Simulation summary

r2SCAN0 run on RhAlF6 in R-3 finished: unit-cell volume (hexagonal axes, 24 atoms) = 264.9 Å³
PET-OMat-S (machine-learned potential) run on GaCuMn2 in P4/mmm finished: unit cell volume = 52.30 Å³, number of formula units Z = 1
DFT-PBE run on PtHfSi in Pnma finished: unit cell volume (Z = 4) = 194.8 Å³, volume per atom = 16.23 Å³
DFT-r2SCAN run on ThK2O3 in C2/m finished: conventional cell volume (Z = 4) = 446.2 Å³
DFT-PBEsol run on Mo3S2Cl6 in Cm finished: unit cell volume = 488.6 Å³, number of atoms in the cell = 22
PET-MAD-S 1.6 (machine-learned potential) run on MgBaNH in P63mc finished: unit-cell volume (8 atoms) = 141.4 Å³, volume per atom = 17.68 Å³
LAK run on antiperovskite SnBa3O finished: unit-cell volume = 170.2 Å³, number of formula units Z = 1
r2SCAN+rVV10 run on Nb3SeCl7 in P3m1 finished: unit-cell volume = 251.9 Å³, number of atoms in the cell = 11
mBEEF run on Mo5W2Al in I4/mmm finished: unit cell volume (Z = 2) = 244.1 Å³
DFT-r2SCAN run on LaO2 in C2/m finished: cell volume V = 185.5 Å³, number of atoms in the cell = 12, volume per atom = 15.46 Å³
DFT-PBEsol run on Pt7Rh2 in P-31m finished: unit-cell volume = 132.3 Å³, number of atoms in the cell = 9
DFT-HSE06 run on Zn2SnGePAs3 in P1 finished: volume of the unit cell = 187.4 Å³, number of atoms in the cell = 8
PET-OMAD-S (machine-learned potential) run on HfBi12O20 in I23 finished: volume of the unit cell (66 atoms) = 1052 Å³
r2SCAN+rVV10 run on Al2TlNaCl8 in R-3 finished: unit-cell volume (hexagonal axes, 36 atoms) = 931.7 Å³
DFT-PBE run on NdRh2Si2 in I4/mmm finished: unit cell volume (10 atoms) = 171.6 Å³, volume per atom = 17.16 Å³
N12 run on WRu3 in Pm-3m finished: cell volume V = 55.99 Å³, number of atoms in the cell = 4
DFT-PBE run on FeW2B2 in Immm finished: unit cell volume = 103.8 Å³, number of formula units Z = 2
DFT-r2SCAN run on Ga4CuRu3 in Pmmm finished: cell volume = 107.8 Å³, number of atoms in the cell = 8
DFT-r2SCAN run on IrPt2B2 in C2/m finished: conventional cell volume (20 atoms) = 244.4 Å³, volume per atom = 12.22 Å³
DFT-PBEsol run on marcasite-type CrSb2 finished: unit-cell volume = 128.3 Å³, number of formula units Z = 2
DFT-r2SCAN run on Cu2Ni15La2 in R-3m finished: unit cell volume (hexagonal axes) = 731.9 Å³, number of atoms in the cell = 57
r2SCAN+rVV10 run on ScHgCsSe3 in P21/m finished: volume of the conventional unit cell (Z = 2) = 357.0 Å³
PET-MAD-S 1.6+D3(BJ) (machine-learned potential) run on W2Se3Te in Imm2 finished: unit-cell volume = 528.6 Å³, number of atoms in the cell = 24
DFT-PBEsol run on AlPt5 in Cmmm finished: cell volume V = 176.7 Å³, number of formula units Z = 2, volume per atom = 14.73 Å³
DFT-PBEsol run on HfPbO3 in P4mm finished: unit cell volume (Z = 1) = 70.61 Å³
PET-OMat-S (machine-learned potential) run on Se in C2/m finished: unit-cell volume = 143.4 Å³, number of atoms in the cell = 6
DFT-r2SCAN run on PaNiTe in P4/nmm finished: cell volume V = 148.0 Å³, number of atoms in the cell = 6
DFT-HSE06 run on SnZr3H in Pm-3m finished: cell volume = 89.45 Å³, number of formula units Z = 1, volume per atom = 17.89 Å³
DFT-HSE06 run on V8O9 in P-1 finished: cell volume (17 atoms) = 172.0 Å³
r2SCAN+rVV10 run on NpK3Se4 in P2/c finished: volume of the unit cell = 502.6 Å³, number of atoms in the cell = 16
MS1 run on TaCs2FrO4 in I-42m finished: unit cell volume (Z = 2) = 433.4 Å³
DFT-r2SCAN run on TiSiO4 in P-3m1 finished: cell volume V = 242.0 Å³, number of atoms in the cell = 12, volume per atom = 20.17 Å³